DFT results

Q: What does r2SCAN give for Ca₂RuZn₂ in No. 71?
A: The small-sphere absorption in water over the 400–700 nm range is 18 μm²/μm³ and the small-sphere absorption in water over the 700–1350 nm range is 5.6 μm²/μm³.

Task: estimate the r2SCAN result for Pd₄Al₃Ge in No. 146.
Answer: small-sphere absorption in water over the 400–700 nm range 14 μm²/μm³ and small-sphere absorption in water over the 700–1350 nm range 4.4 μm²/μm³

Q: What does r2SCAN give for Ba₂Pd₂Cu in No. 15?
A: The small-sphere absorption in water over the 400–700 nm range is 19 μm²/μm³ and the small-sphere absorption in water over the 700–1350 nm range is 7.2 μm²/μm³.

Task: estimate the r2SCAN result for La2PdAl in R3m.
Answer: small-sphere absorption in water over the 400–700 nm range 17 μm²/μm³ and small-sphere absorption in water over the 700–1350 nm range 5.2 μm²/μm³

Task: estimate the r2SCAN result for ordered IrSn₀.₇₅Si₀.₂₅ in No. 6.
Answer: small-sphere absorption in water over the 400–700 nm range 16 μm²/μm³ and small-sphere absorption in water over the 700–1350 nm range 5.7 μm²/μm³

Q: What does r2SCAN give for Ti₃NbAl₃ in No. 176?
A: The small-sphere absorption in water over the 400–700 nm range is 11 μm²/μm³ and the small-sphere absorption in water over the 700–1350 nm range is 3.7 μm²/μm³.

Q: What does r2SCAN+rVV10 give for Sr2Ag4SnSb3 in P-4m2?
A: The small-sphere absorption in water over the 400–700 nm range is 15 μm²/μm³ and the small-sphere absorption in water over the 700–1350 nm range is 8.4 μm²/μm³.

Q: What does r2SCAN give for Ca₃Au in No. 11?
A: The small-sphere absorption in water over the 400–700 nm range is 61 μm²/μm³ and the small-sphere absorption in water over the 700–1350 nm range is 6.3 μm²/μm³.

Task: estimate the r2SCAN result for Sc₆GeTe₂Se₃ in No. 12.
Answer: small-sphere absorption in water over the 400–700 nm range 17 μm²/μm³ and small-sphere absorption in water over the 700–1350 nm range 14 μm²/μm³

Task: estimate the r2SCAN result for ScPd₂Sb in No. 59.
Answer: small-sphere absorption in water over the 400–700 nm range 14 μm²/μm³ and small-sphere absorption in water over the 700–1350 nm range 3.7 μm²/μm³

Q: What does r2SCAN give for CaRuZn in Imma?
A: The small-sphere absorption in water over the 400–700 nm range is 18 μm²/μm³ and the small-sphere absorption in water over the 700–1350 nm range is 5.5 μm²/μm³.

Task: estimate the r2SCAN+rVV10 result for Ba₂AlBi₂ in No. 72.
Answer: small-sphere absorption in water over the 400–700 nm range 11 μm²/μm³ and small-sphere absorption in water over the 700–1350 nm range 5.4 μm²/μm³